{"formula": "Hg₃Cd₃STe₅", "sg": "Pmmm", "xc": "SevenNet-l3i5 (machine-learned potential)", "unit-cell volume [Å³]": 335.1, "number of formula units Z": 1}
{"formula": "Ti2RhZn", "sg": "Fm-3m", "xc": "DFT (r2SCAN)", "unit-cell volume [Å³]": 241.0, "number of formula units Z": 4}
{"formula": "Tl2Te3O7", "sg": "P-1", "xc": "r2SCAN+rVV10", "unit-cell volume (Z = 2) [Å³]": 421.7, "volume per atom [Å³]": 17.57}
{"formula": "TiVC2", "sg": "Imma", "xc": "SevenNet-l3i5 (machine-learned potential)", "unit-cell volume (32 atoms) [Å³]": 306.4}